Formula  Symmetry  Theory  Remark  Result
cubic MnGa  Pm-3m  WC  another spin order may be lower  magnetic moment 2.86 μB/formula unit
orthorhombic KV3O7  Pmmn  DFT-r2SCAN  the magnetic order is undecided  magnetic moment 2.00 μB per formula unit
R-phase BiFeO3  -  DFT-r2SCAN  not the ground state  magnetic moment 5.00 μB per formula unit
orthorhombic Sr2Te5F2  Cmcm  rev-vdW-DF2  -  magnetic moment 0.00 μB per formula unit
monoclinic KCu2F5  C2/c  DFT-r2SCAN  -  net magnetic moment per formula unit 0.00 μB
monoclinic K4PtO4  C2/m  DFT-r2SCAN  -  total magnetic moment per formula unit 0.00 μB
TlRaO2Br  Cmcm  r2SCAN+rVV10  -  magnetic moment 0.00 μB per formula unit
Na2PdMnF7  Imma  PBE+U  another spin order may be lower  total magnetic moment 3.90 μB per formula unit
Bi12CoTa3O28  P1  DFT-r2SCAN  -  total magnetic moment 0.00 μB/formula unit
orthorhombic Ni3AlSi  Pnma  DFT-PBE  -  net magnetic moment per formula unit 0.00 μB
orthorhombic ZrNbFe2Co2  Imm2  mBEEF  doubtful; another spin order may be lower  net moment 3.98 μB per formula unit
cubic Rb3Cu4F12  Im-3m  DFT-PBEsol  the magnetic order is undecided  total spin moment 0.00 μB per formula unit
cubic IrMn7  Fm-3m  WC  -  magnetic moment 0.01 μB/formula unit
Lu3GaZr2F20  P1  DFT-r2SCAN  -  total magnetic moment per formula unit 0.00 μB
NaGaAlAsTe2  Pmm2  r2SCAN+rVV10  -  net moment per formula unit 0.00 μB
cubic MgPdSe  F-43m  DFT-r2SCAN  -  total magnetic moment per formula unit 0.00 μB
trigonal CaLa2Ga4As4O2  P-3m1  DFT-HSE06  -  magnetic moment per formula unit 0.00 μB
CaCuAs  P63/mmc  DFT-r2SCAN  -  total spin moment 0.00 μB/formula unit
tetragonal In2AsS  P4/mmm  DFT-r2SCAN  -  total magnetic moment per formula unit 0.00 μB
YMn2GeSi  I4mm  DFT-r2SCAN  -  magnetic moment 0.00 μB per formula unit
monoclinic La5B2O2N4  C2/m  DFT-r2SCAN  -  total magnetic moment per formula unit 0.00 μB
tetragonal Li2HgSnTe4  I-42m  r2SCAN+rVV10  -  net moment 0.00 μB/formula unit
orthorhombic La2Zn2O5  Ima2  DFT-r2SCAN  -  magnetic moment 0.00 μB per formula unit
monoclinic Cd4(OH)S3Br  P2_1/m  HSE06+D3  -  total magnetic moment per formula unit 0.00 μB
triclinic AgCoF4  P-1  r2SCAN+U  -  net magnetic moment per formula unit 0.00 μB
B2 HfRu  Pm-3m  BLYP  -  magnetic moment 0.00 μB/formula unit
monoclinic BaMg3O4  Cm  DFT-r2SCAN  -  total magnetic moment 0.00 μB/formula unit
cubic LiTb3SnTe3  Pm-3m  DFT-r2SCAN  4f moments left out  net magnetic moment 0.00 μB per formula unit
rhombohedral YScN2  R-3m  r2SCANh  -  total spin moment 0.00 μB per formula unit
tetragonal ScHf4C5  I4/m  DFT-r2SCAN  -  net moment 0.00 μB per formula unit
cubic Y15ScAu16  Fm-3m  DFT-r2SCAN  -  total magnetic moment per formula unit 0.00 μB
cubic Rb2Ba2Bi3  I2_13  DFT-r2SCAN  -  net moment 0.00 μB per formula unit